First-principles data

compound, space group, system, functional, remark, result
cobalt disilicide/indium phosphide (001) contact, -, -, r2SCAN, -, interface energy 1.47 J/m²
Y6BiAs2Te3, C2/m, -, r2SCAN+rVV10, -, quadrupole coupling size (As) 9.85 MHz; highest NQR line (As) 5.13 MHz
C2HfNb2, Immm, -, r2SCAN+rVV10, -, shear modulus 140 GPa; Young's modulus 346 GPa
Li6AuCd5, Immm, -, r2SCAN, -, absorption of a small sphere in water (400 to 700 nm) 11 μm²/μm³; absorption of a small sphere in water (700 to 1350 nm) 2.3 μm²/μm³
cubic ruthenium aluminide (100) grown on orthorhombic LaOS(201), -, -, r2SCAN+rVV10, this method failed a lab check: work of separation, work of separation 2.49 J/m²
Ge/Si0.5625Ge0.4375 on Ge(001), -, -, HSE06 + SOC, -, electron barrier from the first layer into the second -0.395 eV; hole barrier from the first layer into the second 0.319 eV; calculated first layer's gap 0.716 eV; calculated second layer's gap 0.640 eV
Cl4F2K2Pt, I4/mmm, -, r2SCAN, -, electron mass (in the ab plane) 0.65 m_e; electron mass (along c) 8.7 m_e
Mn2Sn2O5, P-1, -, r2SCAN+U+rVV10, -, formation energy -1.84 eV per atom
AsTiZr, I4/mmm, -, PBEsol, -, bulk modulus 149 GPa
NdTl3, Pm-3m, -, r2SCAN, -, phonon-limited resistivity at 300 K 19.0 μΩ cm
BClF4O2, Cc, -, r2SCAN+rVV10, -, formation energy -1.72 eV per atom
"tetragonal zirconia(100) grown on trigonal calcium metaantimonate (10-12), coincidence cell 2", -, -, r2SCAN+rVV10, -, work of separation 1.83 J/m²; shortest distance across 2.02 Å; interface dipole -0.877 eV
LiCd3, P63/mmc, -, r2SCAN, -, mean Bader charge (Li) 0.86 e; mean Bader charge (Cd) -0.29 e
BaGaZn, C2/m, -, r2SCAN, -, plasma frequency 3.44 eV; rms Fermi velocity 4.87 ×10⁵ m/s; resistivity times mean free path 22.4 ×10⁻¹⁶ Ω m²; lowest plasma frequency 2.72 eV; highest plasma frequency 3.78 eV; resistivity times mean free path along best axis 18.1 ×10⁻¹⁶ Ω m²
Na2NpSbSe4, P2/m, -, r2SCAN+rVV10, -, nearest neighbours (Sb–Se) 2.90 Å; nearest neighbours (Np–Se) 2.93 Å; nearest neighbours (Na–Se) 3.00 Å
rock-salt magnesium oxide (100) grown on tetragonal nickel fluoride (100), -, -, r2SCAN+rVV10, -, work of separation 1.32 J/m²; shortest distance across 1.96 Å; interface dipole -0.979 eV
Cu5F8, C2/m, -, HSE06, -, sizes of the largest moments within atomic spheres (Cu) 0.79 μB
Au8F6S, R-3, -, PET-MAD-S 1.6+D3(BJ) (machine-learned potential), -, volume 16.2 Å³ per atom
AsCoTa4, I422, -, r2SCAN, -, hydrostatic bulk modulus 225 GPa
HfN7Zr6, R-3m, at 12 GPa, r2SCAN, -, change in volume -4.052 %
Ba2In7Pd, P-4m2, -, r2SCAN, -, resistivity times mean free path along worst axis 38.8 ×10⁻¹⁶ Ω m²
Bi2Mg2Sr, P-3m1, -, HSE06, -, calculated least direct gap 1.13 eV; calculated band gap with spin-orbit coupling 0.48 eV; calculated least direct gap with spin-orbit coupling 0.48 eV
AuI6Tl, P-1, -, r2SCAN+rVV10, -, "band centre from the valence band top (filled shells, I 5p) -1.85 eV"
α-beryllium dihydride, -, -, PBE+D3, -, elastic constant C33 97.3 GPa; elastic constant C44 34.5 GPa; elastic constant C66 27.8 GPa
BaCa3Zn2, P4mm, "(101) surface, top layer Zn, then Zn and BaCa", r2SCAN, -, work function 3.12 eV
BaCaSi, Pnma, -, HSE06, -, calculated band gap 0.66 eV
CrNb2O6, P4_2/mnm, -, "an independent-particle absorption spectrum (r2SCAN, shifted to HSE06's gap)", -, long-wave birefringence by independent particles 0.427; spread of the onset of absorption between polarisations 0.09 eV; long-wave refractive index by independent particles 2.74; electronic permittivity by independent particles 7.52; limiting solar efficiency of a film 50 nm thick 9.7 %; calculated height of the onset of absorption above the band gap 0.35 eV
CGe3Si2, P3m1, +1% biaxial strain in the (10-10) plane, r2SCAN, without LO-TO splitting, highest zone-center phonon 735 cm⁻¹
Ca4N4Np, C2/m, -, r2SCAN, -, distance to the next valence band of its spin 0.07 eV
CuIrTi6, Fm-3m, no spin, r2SCAN, -, formation energy -0.20 eV per atom
HfRuSc4, P4/mmm, -, r2SCAN, -, reflectance (450 nm) 46 %; reflectance (550 nm) 44 %; reflectance (633 nm) 51 %; reflectance (650 nm) 52 %
rock-salt holmium monosulfide (100) grown on cubic titanium carbide (100), -, -, r2SCAN+rVV10, -, work of separation 1.50 J/m²; shortest distance across 2.43 Å; contact potential -2.30 eV